Mn-Ru-Rh-Zn compound MnRuRhZn in F-43m, #216 | r2SCAN | distance to the convex hull 63 meV per atom | atomization energy per atom 4.35 eV/atom | density of states at the Fermi level 0.56 per eV per atom | Sommerfeld constant without mass enhancement 5.24 mJ/(mol K²) | crystal density 10.15 g/cc
barium nickel protactinium oxide Ba2NiPaO6 in Fm-3m, #225 | r2SCAN+U | distance to the convex hull 20 meV per atom | density of states at the Fermi level 0.18 per eV per atom | Sommerfeld constant without mass enhancement 4.3 mJ/(mol K²) | crystal density 7.56 g/cc | ΔEf with SOC -2.975 eV/atom